DFT results

Co2Mn3Sn(PO4)6 (space group P1); r2SCAN+U; magnetic moment per atom: 0.31 Bohr magnetons per atom
ordered Sc0.25Ga0.25Al0.5N (space group Cmmm, no. 65); PET-OMat-S (machine-learned potential); frequency of the lowest Γ-point optical mode (negative values denote imaginary frequencies): 163.7 cm-1; orientation-averaged phonon thermal conductivity at 300 K: 10.33 W/m-K; lattice thermal conductivity (κxx + κyy + κzz)/3 at 300 K with one isotope per element: 10.37 W/m-K
SrCoTeO5 (space group C2/c); r2SCAN+U (remark: elastically unstable); elastic stiffness C44: -12.5 GPa; elastic stiffness C55: 64.1 GPa; elastic stiffness C66: 13.8 GPa; elastic stiffness C15: 60.2 GPa; elastic stiffness C25: 24.6 GPa; elastic stiffness C35: -1.7 GPa
tetragonal CuInS2 (110) with a cubic BeTe (110) overlayer; r2SCAN+rVV10; work of separation per unit area: 1.33 J m⁻²; minimum interfacial distance: 2.07 Å; interface dipole: -0.0120 eV
BaPd(IO3)4 (space group P1, no. 1); r²SCAN (remark: signs depend on the cell's orientation); linear EO (Pockels) coefficient r62: -2.40 pm/V; linear EO (Pockels) coefficient r63: 2.29 pm/V; linear EO (Pockels) coefficient r61: 2.16 pm/V; linear EO (Pockels) coefficient r42: 2.03 pm/V; linear EO (Pockels) coefficient r51: 1.91 pm/V; linear EO (Pockels) coefficient r31: -1.81 pm/V
amorphous Ta-Al-Nb-Hf-O (cation ratio Ta:Al:Nb:Hf = 55:18:16:11); r2SCAN+rVV10 (remark: a learned potential made the glass); mass density: 6.59 g/cc
La2ScZn3 (space group P63/mmc, no. 194); r²SCAN; first-neighbor distance r(Zn–Zn): 2.76 Å; Sc–Zn nearest-neighbor distance: 2.92 Å; first-neighbor distance r(La–La): 3.24 Å
Cu4Ge11Te13 (space group Cm); r²SCAN; bulk modulus K: 33 GPa
RuAlCl6 (space group R-3m, no. 166); r²SCAN (remark: not the ground state); largest atomic spin magnetic moment: 0.756 Bohr magnetons
V6ReOs (space group P4/mmm); r²SCAN; mean atomic volume: 13.3 A^3/atom
InAlN2 (space group Pna21), (010) surface, ending in N over InAl, from the bulk band edges; r²SCAN; E_vac − E_CBM: 3.89 eV
NaYS2 (space group R-3m); evGW0@r2SCAN; calculated Eg (direct): 5.008 eV
chalcopyrite-type CuPN2, (102) face, terminated by N over Cu2P2N2, from the bulk band edges; r²SCAN; E_vac − E_CBM: 3.43 eV
Y2AlB2 (space group Cmmm, no. 65); r²SCAN; imaginary part of the interband dielectric function at 3 eV: 17; imaginary part of the interband dielectric function at 5 eV: 6.4
Sr2CoFeO6 (space group I4/mmm, no. 139); HSE06; max abs(m) in Fe atomic spheres: 3.25 Bohr magnetons; max abs(m) in Co atomic spheres: 2.63 Bohr magnetons; max abs(m) in O atomic spheres: 0.16 Bohr magnetons
CoPd4Ag (space group P4/mmm, no. 123); r²SCAN; N(EF): 0.76 per eV per atom
MnSc2CrO6 (space group P21/c, no. 14); r2SCAN+U and HSE06; highest infrared-active longitudinal optical mode frequency: 782 cm-1
wurtzite-stannite Cu2CdGeS4 (space group Pmn21), (120) surface, ending in Ge over CuS, from the bulk band edges; HSE06; E_vac − E_CBM: 4.17 eV
ScMn2Ga5 (space group I4/mmm, no. 139), Sc 2p XPS peak, reference: scandium, in space group 194; r²SCAN; electron binding energy with the Fermi level taken as zero: 398.26 eV; chemical shift of the core level: -0.04 eV; initial-state contribution to the core-level shift: -0.27 eV; screening contribution to ΔEB: 0.24 eV
Cu4Zn (space group C2/m, no. 12); r²SCAN; number of 3d electrons per copper atom in filled states: 9.8; mean energy of the filled copper 3d states measured from the Fermi level: -3.14 eV; number of 3d electrons per zinc atom in filled states: 10; mean energy of the filled zinc 3d states measured from the Fermi level: -7.80 eV
AgAl3As2Te2 (space group P-4m2), As vacancy, in the growth that favours it most; r2SCAN+rVV10 with HSE06 band edges (remark: further charges may be stable); defect formation energy at mid-gap: 3.14 eV
LaNiSn2 (space group Cmcm); r²SCAN; mean vibrational wavenumber of the La sublattice: 96 cm-1; mean vibrational wavenumber of the Ni sublattice: 170 cm-1; mean vibrational wavenumber of the Sn sublattice: 122 cm-1
Sc5SbTe5 (space group C2/m, no. 12); r2SCAN+rVV10; L*: 66; a* value: -3; CIE b*: -3; CIELAB chroma: 4
N substituting for Si at the NiSi(101)/Si(111) interface, 2D concentration of 0.97×10¹⁴ atoms per cm²; r²SCAN (remark: another sort of site lies lower; an idealized interface; this method failed its lab check); solute segregation energy ΔE_seg referenced to a bulk-like site in Si: -2.35 eV; interface segregation energy with respect to a bulk-like site in NiSi: -3.93 eV; electron barrier change due to interface doping, ΦBn(doped) − ΦBn(clean): 0.11 eV